Simulation summary

LaSF (P-6m2, No. 187) was studied in RPA@r2SCAN, where its formation energy per atom equals -3.3 eV atom⁻¹.
Mg2CdCo4O7 (R3m, No. 160) was studied in GGA-PBEsol, where its cell volume per atom equals 12 Å³/atom.
Within r2SCAN shifted to the HSE06 gap, CaRh2O6 (P-31m) is found to have a long-wavelength index of refraction of 3.59, an electronic contribution to the dielectric constant of 12.9, a RI at 589 nm of 2.24, a Δn (long-wavelength limit) of 1.814, a Δn at 589 nm of 1.607 and a direct absorption edge (α = 1 μm⁻¹) of 1.15 eV.
Within r²SCAN, Y4GeSiS2 (I-4m2, No. 119) is found to have an absorption cross section per particle volume (C_abs/V) for a small sphere immersed in water, 400 to 700 nm of 16 μm²/μm³ and an absorption cross section per particle volume (C_abs/V) for a small sphere immersed in water, 700 to 1350 nm of 7.0 μm²/μm³.
Within r2SCAN+U, a (111)-oriented YWO4 surface (Cmmm, No. 65) (O-terminated, with O and YW beneath) is found to have an outward displacement of the outermost O atoms relative to the slab centre of -0.20 Å.
Free carriers (electrons) in RbSrCl3 (Pnma, No. 62) was studied in HSE06 + SOC, where its S (300 K, doping 1e+18 cm⁻³) equals -380 μV/K, its S (300 K, doping 1e+19 cm⁻³) equals -191 μV/K and its S (300 K, doping 1e+20 cm⁻³) equals -58 μV/K.
Substitutional Se on the P site (site 3 of 6) in Ga3AlP3As (Pmm2, No. 25) (1 in 12) was studied in HSE, where its substitution energy E_sub equals 1.1 eV.
cubic quadruple perovskite PbMn7O12 was studied in r2SCAN+U, where its O local moment equals -0.05 μ_B.